DFT results

With r²SCAN, we obtain for orthorhombic H3 Ni1 Ti1 [Cmcm] a net magnetic moment of 0.00 μB per formula unit.